DFT results

1. monoclinic Al₂Cu₂SeS₃ in C2: r2SCAN bulk modulus at 0 K 82 GPa, bulk modulus at 300 K 80 GPa, C_p(300 K) 177.6 J/(mol K), specific heat c at T = 300 K 0.498 J/g·K
2. tetragonal V₄CaO₉ in P4/n: r2SCAN+U bulk modulus at 0 K 50 GPa, bulk modulus at 300 K 49 GPa, C_p(300 K) 256 J/(mol K), specific heat c at T = 300 K 0.661 J/g·K